PdTeO3 in C2/m was studied in r²SCAN+rVV10, where its layer height h from lowest to highest nucleus equals 4.71 angstrom, its interlayer spacing in the crystal equals 6.54 angstrom and its shortest interlayer contact equals 2.96 angstrom.
Within DFT-r2SCAN, RaGaH5 in P2_1 is found to have a computed direct gap E_g^dir of 4.14 eV and a computed E_g (with SOC) of 3.87 eV.
Within DFT (LDA), MgV3N in Pm-3m (on the lattice of MgTi3N) is found to have a net spin moment of 0.00 μB/atom.
Within DFT-HSE06, KCaNb2O6F in Imma is found to have a computed bandgap energy of 4.41 eV.
Within DFT-r2SCAN, BaBAsO5 in P3_121 is found to have a powder SHG coefficient of 0.05 pm/V, a maximum SHG coefficient d for parallel pump and harmonic polarizations of 0.07 pm/V and a Miller δ of 0.007 pm/V.
The (100) surface of Ag4(SO4)Te in P213 was studied in DFT-r2SCAN, where its E_surf equals 0.32 J m-2.
Within r²SCAN+rVV10, Rb3NaPa2Te6 in C2/m is found to have a ΔE_hull of 0.0 meV atom⁻¹, a cohesion energy of 3.95 eV per atom, a density of 5.42 g/cm3 and a formation enthalpy with spin-orbit coupling of -1.245 eV per atom.
La4Sc in I4/mmm was studied in MACE-MPA-0 (machine-learned potential), where its average volume per atom equals 34.4 Å³ per atom.
Within DFT-r2SCAN, MgTa2S4 in Imm2 (remark: signs depend on the cell's orientation) is found to have a piezoelectric modulus d15 of -1.1 pC/N, a piezoelectric modulus d24 of -9.0 pC/N, a piezoelectric modulus d31 of -1.2 pC/N, a piezoelectric modulus d32 of -0.3 pC/N and a piezoelectric modulus d33 of 0.7 pC/N.
Within DFT-r2SCAN, MnPd5Ag2 in I4/mmm is found to have a shortest Mn–Pd distance of 2.74 angstrom, a d_NN(Pd–Pd) of 2.74 angstrom and a d_NN(Ag–Ag) of 2.80 angstrom.
Zr5Pt in P4/mmm was studied in DFT-r2SCAN, where its enthalpy of formation equals -0.35 eV per atom.
TaFeCoNi in Pmmm was studied in DFT-r2SCAN, where its 450 nm reflectance equals 60 %, its 550 nm reflectance equals 63 %, its 633 nm reflectance equals 59 % and its 650 nm reflectance equals 59 %.